DFT results

| Formula | Space group | Method | Remark | Result |
|---|---|---|---|---|
| ScSiO3 | C2/m, no. 12 | r²SCAN | - | unit cell volume 236.4 Å³; number of atoms in the cell 20 |
| SnHf2Se6 | P-3m1, no. 164 | r2SCAN+rVV10 | - | unit cell volume 230.6 Å³; number of formula units Z 1 |
| AlNi2Ti | I4/mmm, no. 139 | HSE | - | volume of the unit cell (8 atoms) 99.75 Å³; volume per atom 12.47 Å³ |
| ordered Sc0.5In0.5N | Pmm2, no. 25 | GGA-PBEsol | - | volume of the conventional unit cell 142.5 Å³; number of atoms in the cell 12; volume per atom 11.87 Å³ |
| Be2PH2Cl3 | C2 | r²SCAN | - | unit-cell volume 287.7 Å³; number of atoms in the cell 16; volume per atom 17.98 Å³ |
| HgCd3S4 | R3m | r²SCAN | - | volume of the conventional unit cell (hexagonal axes) 615.1 Å³; number of atoms in the cell 24 |
| MgCN2 | P63/mmc, no. 194 | PET-OMat-S (machine-learned potential) | - | unit cell volume 89.59 Å³; number of formula units Z 2 |
| InBN2 | Cm, no. 8 | GGA-PBEsol | - | unit-cell volume (Z = 2) 92.68 Å³ |
| AlCuNiRu | P4mm, no. 99 | GGA-PBEsol | - | volume of the conventional unit cell 48.58 Å³; number of formula units Z 1 |
| Al2O3 | R3m | r²SCAN | - | unit cell volume (hexagonal axes, 15 atoms) 135.4 Å³ |
| InLaSb | I41md, no. 109 | SevenNet-l3i5 (machine-learned potential) | - | conventional cell volume (12 atoms) 385.3 Å³ |
| La8Cu2Ag | C2/m | GGA-PBEsol | - | unit cell volume 632.0 Å³; number of formula units Z 2 |
| FeAuO2 | R-3m, no. 166 | r²SCAN | - | unit cell volume (hexagonal axes) 148.8 Å³; number of atoms in the cell 12 |
| Zn5Ni3Co2 | P4/mmm, no. 123 | r²SCAN | - | conventional cell volume 118.2 Å³; number of atoms in the cell 10 |
| YSi2 | C2/m, no. 12 | HSE | - | unit cell volume (12 atoms) 260.1 Å³; volume per atom 21.67 Å³ |
| Ba4XeF14 | I4, no. 79 | HSE | - | unit cell volume 644.9 Å³; number of atoms in the cell 38; volume per atom 16.97 Å³ |
| Ag3Cl2Br | P-6m2, no. 187 | revPBE+D3(BJ) | - | cell volume V 131.7 Å³; number of formula units Z 1; volume per atom 21.94 Å³ |
| CoCrP | Pnma, no. 62 | GGA-PBEsol | - | unit cell volume 128.5 Å³; number of atoms in the cell 12 |
| CsSbF4 | C2 | r²SCAN | - | volume of the unit cell 260.1 Å³; number of formula units Z 2 |
| NiFeO2 | C2/m, no. 12 | MACE-MPA-0 (machine-learned potential) | doubtful | unit cell volume 81.54 Å³; number of atoms in the cell 8 |
| Hf3N | P6322, no. 182 | LDA | - | cell volume V 131.7 Å³; number of atoms in the cell 8 |
| AgRbC2 | P4/mmm, no. 123 | r²SCAN | - | conventional cell volume 107.0 Å³; number of atoms in the cell 4 |
| CdTe | Pnma, no. 62 | Stillinger-Weber (force field) | - | conventional cell volume (8 atoms) 327.9 Å³ |
| Ti2ZrPb3O9 | Pm, no. 6 | r²SCAN | - | unit-cell volume (Z = 1) 201.7 Å³ |
| ordered Zr0.5Ti0.5Pb | Pmma, no. 51 | PET-OMat-S (machine-learned potential) | - | unit cell volume (8 atoms) 184.2 Å³ |
| Ni4Sm3Si4 | I-43m, no. 217 | GGA-PBE | - | unit cell volume (22 atoms) 377.5 Å³; volume per atom 17.16 Å³ |
| tetragonal Mn2B | I4/mcm, no. 140 | r2SCAN+D4 | - | unit cell volume (Z = 4) 108.8 Å³; volume per atom 9.070 Å³ |
| NbW2TiC2 | Pm, no. 6 | HISS | - | cell volume V (6 atoms) 75.45 Å³ |
| Ti4HgSe8I | R3m, no. 160 | r2SCAN+rVV10 | - | unit cell volume (hexagonal axes) 1425 Å³; number of formula units Z 3 |
| ZnHgCd2S4 | R3m, no. 160 | LDA | - | unit cell volume (hexagonal axes) 550.4 Å³; number of formula units Z 3 |
| Ni2CoFe6Si3 | Imm2, no. 44 | HSE12 | - | unit-cell volume (24 atoms) 266.9 Å³ |
| TiCrCN | P4/mmm, no. 123 | PET-OMat-S (machine-learned potential) | not the ground state | unit cell volume (Z = 1) 38.04 Å³ |